DFT results

Formula; Space group; Method; Result
MnBaF₄; Cmc2₁; r2SCAN+rVV10; "cell volume (24 atoms) 372.0 Å³; volume per atom 15.50 Å³"
GaAlO3; R-3; PBE; "unit cell volume (hexagonal axes) 286.2 Å³; number of formula units Z 6"
TiHfBiLiO₆; F4̄3m; r2SCAN; "volume of the conventional unit cell 496.2 Å³; number of formula units Z 4; volume per atom 12.40 Å³"
AlSe; R3̄m; rVV10; "conventional cell volume (hexagonal axes) 310.9 Å³; number of atoms in the cell 12"